Simulation summary

When Ge2NiF6 in P-3 is calculated with DFT-HSE06 (remark: another spin order may be lower), the total magnetic moment is 2.00 μB/formula unit.

When manganese monoxide in P6₃/mmc, no. 194 is calculated with PBE+U, the total magnetic moment is 0.00 μB/formula unit.

When U₂SiGeO₈ in I-4, no. 82 is calculated with LDA (VWN) (remark: another spin order may be lower), the total magnetic moment is 4.00 μB/formula unit.

We ran DFT-r2SCAN on mercury tin fluoride (Hg₂SnF₆) in C2/m, no. 12 and found that its total magnetic moment is 0.00 μB/formula unit.

We ran DFT-r2SCAN on Ti4FePd3 in P4/mmm and found that its total magnetic moment is 0.00 μB/formula unit.

When TaCo2 in Fd-3m is calculated with DFT-PBEsol, the total magnetic moment is 0.50 μB/formula unit.

When Ba3In4Bi4 in C2/m is calculated with r²SCANh, the total magnetic moment is 0.00 μB/formula unit.

When KDyS2 in R-3m is calculated with DFT-r2SCAN (remark: 4f moments left out), the total magnetic moment is 0.00 μB/formula unit.

When antiperovskite La₃AlN in Pm-3m, no. 221 is calculated with DFT-r2SCAN, the total magnetic moment is 0.00 μB/formula unit.

We ran DFT-r2SCAN on V₃SbS₆ in Cm, no. 8 and found that its total magnetic moment is 0.00 μB/formula unit.

We ran DFT-HSE06 on magnesium gallium nitride (Mg₃Ga₃N₅) in P2₁/c, no. 14 and found that its total magnetic moment is 0.00 μB/formula unit.

We ran r²SCAN+rVV10 on C₁₄H₁₄Mn₂NO₈P in P-1, no. 2 and found that its total magnetic moment is 0.00 μB/formula unit.

We ran DFT-r2SCAN on gadolinium platinum silicide (GdPtSi₂) in Immm, no. 71 and found that its total magnetic moment is 0.00 μB/formula unit.

We ran DFT-PBE on barium bismuth fluoride (BaBi₂F₈) in P1, no. 1 and found that its total magnetic moment is 0.00 μB/formula unit.

When the Co-Ni compound CoNi₅ in P-62m, no. 189 is calculated with DFT-HSE06 (remark: doubtful: the run may have ended in a false, metastable or unconverged electronic or spin state), the total magnetic moment is 6.25 μB/formula unit.

We ran r²SCAN+U on Ca₃Co₂Si₄O₁₄ in C2/c, no. 15 and found that its total magnetic moment is 6.00 μB/formula unit.

We ran DFT-r2SCAN on the Ti-Co-Be compound Ti₂Co₅Be₃ in R-3m, no. 166 and found that its total magnetic moment is 0.00 μB/formula unit.

When Sc₈InSeS₁₁ in P-3m1, no. 164 is calculated with DFT-r2SCAN, the total magnetic moment is 0.00 μB/formula unit.

We ran DFT-r2SCAN on Mg₂Sc₃ZrON₅ in Pm, no. 6 and found that its total magnetic moment is 0.00 μB/formula unit.

We ran DFT-r2SCAN on InGe₃N₃ in Pm, no. 6 and found that its total magnetic moment is 0.00 μB/formula unit.

When calcium vanadium oxide (CaVO₂) in C2/m, no. 12 is calculated with sX-LDA, the total magnetic moment is 0.00 μB/formula unit.

We ran r²SCAN+rVV10 on RhZrSbSe₅ in P2₁/m, no. 11 and found that its total magnetic moment is 0.00 μB/formula unit.

We ran r²SCAN+rVV10 on strontium palladium arsenide (SrPdAs₂) in Cmcm, no. 63 and found that its total magnetic moment is 0.00 μB/formula unit.

When the Er-Ni-Al compound ErNi₃Al₉ in R32, no. 155 is calculated with DFT-r2SCAN (remark: 4f moments left out), the total magnetic moment is 0.00 μB/formula unit.

When niobium vanadium selenide (Nb₂VSe₄) in C2/m, no. 12 is calculated with r²SCAN+rVV10, the total magnetic moment is 0.00 μB/formula unit.

We ran LAK on L11 CoPt in R-3m, no. 166 and found that its total magnetic moment is 2.27 μB/formula unit.

When UPdSn in P63/mmc is calculated with PBEsol+SOC (remark: other calculations of this phase find no net moment), the total magnetic moment is 2.33 μB/formula unit.

We ran DFT (LDA) on scandium iron nitride (Sc₅FeN₆) in P-3m1, no. 164 (remark: another spin order may be lower) and found that its total magnetic moment is 0.99 μB/formula unit.

We ran B3LYP on wolframite-type nickel(II) tungstate (remark: in its own antiferromagnetic order) and found that its total magnetic moment is 0.00 μB/formula unit.

When the La-Ti-Ag compound LaTiAg₆ in P6₃/mmc, no. 194 is calculated with DFT-r2SCAN, the total magnetic moment is 2.75 μB/formula unit.

When the Zr-Au compound Zr₄Au₃ in I4/mmm, no. 139 is calculated with DFT-r2SCAN, the total magnetic moment is 0.00 μB/formula unit.

We ran DFT-r2SCAN on praseodymium iron antimonide (Pr₃Fe₂Sb₆) in P2/c, no. 13 (remark: 4f moments left out) and found that its total magnetic moment is 0.00 μB/formula unit.